DFT results

Sc-Hf-In compound Sc₃HfIn₄ in Pmma, No. 51; DFT-r2SCAN; volume 22.1 Å³/atom
zincblende BeS in F4̄3m, No. 216, biaxial ε∥ = +1.5%, (111) plane; DFT-HSE06; volume 14.6 Å³/atom
Na₆LaSb₃ (sodium lanthanum antimonide) in Immm, No. 71; perturbation theory (r2SCAN); electronic permittivity, as AMSET was given it 9.8
Mg-Cu-Ag compound Mg₃CuAg₂ in P4/mmm, No. 123, using the Mg₃AuAg₂ cell parameters; DFT-PBEsol; resistivity times mean free path, ρλ (along c) 10.26 10⁻¹⁶ Ω m²